Calculated properties

At the r2SCAN+rVV10 level, La6Sb3As2Se (space group C2/m) shows a formation energy relative to the convex hull of 19 meV/atom, an E_coh per atom of 5.31 eV per atom, a density of states at the Fermi energy of 0.22 per eV per atom, a γ_band of 6.4 mJ/(mol K²), a density of 6.21 g/cm³ and a formation enthalpy with spin-orbit coupling of -1.763 eV per atom.
At the PBEsol+DMFT level, ordered Ta0.5Nb0.5W (space group Immm) shows a Sommerfeld coefficient of 3.344 mJ/(mol K²).
At the PBEsol+DMFT level, a (100)-cut slab of VWRu (approximately 8 Å thick) shows a Sommerfeld coefficient of 9.624 mJ/(mol K²).
According to DFT-r2SCAN, La6Mg22Al (space group Fm-3m) has a phonon entropy at 50 K of 119 J/(mol K), a phonon entropy at 100 K of 351 J/(mol K), a phonon entropy at 200 K of 742 J/(mol K), a phonon entropy at 298 K of 1006 J/(mol K), a phonon entropy at 600 K of 1496 J/(mol K) and a phonon entropy at 1000 K of 1862 J/(mol K).